Simulation summary

Formula  Symmetry  Method  Result
Au8Zn2Al  C2/m  DFT (PBEsol)  unit-cell volume (Z = 2) 357.2 Å³; volume per atom 16.24 Å³
ScMg3TiSb4  P3  r²SCAN+rVV10  volume of the conventional unit cell (72 atoms) 1893 Å³
LaF4  P-6  r2SCAN meta-GGA  conventional cell volume 140.7 Å³; number of formula units Z 2
Mn2AuAl  P4/mmm  DFT (PBEsol)  cell volume (4 atoms) 58.55 Å³; volume per atom 14.64 Å³
ZrMo3CN  Imm2  SevenNet-0 (machine-learned potential)  unit-cell volume 160.1 Å³; number of formula units Z 2
TlPO2F2 (thallium(I) difluorophosphate)  Cmcm  r²SCAN+rVV10  cell volume V 388.1 Å³; number of formula units Z 4
Ge2Sn9C  P3m1  DFT (PBEsol)  cell volume 354.5 Å³; number of atoms in the cell 12; volume per atom 29.54 Å³
Ca2NbSnO6  P4/mmm  SevenNet-0 (machine-learned potential)  volume of the unit cell (Z = 1) 135.0 Å³
CaHgO2  R-3m  r2SCAN meta-GGA  cell volume V (hexagonal axes) 209.5 Å³; number of formula units Z 3
Pb2ZrTiO6  P4mm  DFT-LDA  volume of the unit cell (10 atoms) 130.4 Å³; volume per atom 13.04 Å³
Tl2MgSnS4  I-42m  r2SCAN meta-GGA  unit cell volume 410.9 Å³; number of atoms in the cell 16; volume per atom 25.68 Å³
InB2P2Sb  P3m1  PET-MAD-S 1.6 (machine-learned potential)  volume of the unit cell 108.7 Å³; number of formula units Z 1
NbCu2  Immm  WC  unit-cell volume 81.61 Å³; number of atoms in the cell 6
SrCd5  P6/mmm  r2SCAN meta-GGA  cell volume 150.2 Å³; number of atoms in the cell 6; volume per atom 25.03 Å³
Sc7V9O24  P1  r²SCAN+U+rVV10  volume of the conventional unit cell 438.8 Å³; number of atoms in the cell 40
La2YAg3O6  C2/m  SevenNet-l3i5 (machine-learned potential)  volume of the unit cell 453.2 Å³; number of formula units Z 2
CsCl-type ruthenium monoaluminide  -  DFT (PBEsol)  conventional cell volume (Z = 1) 26.37 Å³; volume per atom 13.19 Å³
Au3Zn  Cmmm  optB88-vdW  unit cell volume (Z = 2) 138.5 Å³; volume per atom 17.31 Å³
InGa3P2As2  Fmm2  PBE+D4  cell volume 724.3 Å³; number of formula units Z 4
Al4O4TeSe  Cmmm  r2SCAN meta-GGA  unit cell volume 260.0 Å³; number of atoms in the cell 20; volume per atom 13.00 Å³
Mg4WTe3O16  C2  HSE06 hybrid DFT  volume of the unit cell (48 atoms) 525.5 Å³
Ta3Mo2WB6  C2  DFT (PBEsol)  unit-cell volume 255.1 Å³; number of atoms in the cell 24; volume per atom 10.63 Å³
Ti2InAl  I-4m2  SCAN  unit cell volume 140.6 Å³; number of atoms in the cell 8
SnHg2SeTe2  P-3m1  PET-OMat-S (machine-learned potential)  volume of the conventional unit cell (Z = 1) 172.2 Å³; volume per atom 28.70 Å³